{"compound": "CsLiOsO4", "space_group": "I-4", "method": "DFT (PBEsol)", "unit cell volume [Å³]": 294.3, "number of formula units Z": 2}
{"compound": "Ga7P2Bi4Sb", "space_group": "R3m, rhombohedral", "method": "DFT-LDA", "unit cell volume (hexagonal axes, Z = 3) [Å³]": 1152}